Simulation summary

Ag4WTe4 (space group P-1) was studied in r2SCAN+rVV10, where its total magnetic moment per formula unit equals 0.00 Bohr magnetons.
Ge2Te3 (space group R-3m) was studied in r2SCAN+D4, where its total magnetic moment per formula unit equals 0.00 Bohr magnetons.